Q: What does DFT (PBEsol) give for B2 AgSc?
A: The unit-cell volume (Z = 1) is 38.70 Å³ and the volume per atom is 19.35 Å³.

Q: What does DFT (PBEsol) give for Ti<sub>2</sub>Ge<sub>3</sub> (titanium germanide) in C2/m?
A: The unit cell volume (Z = 2) is 157.6 Å³ and the volume per atom is 15.76 Å³.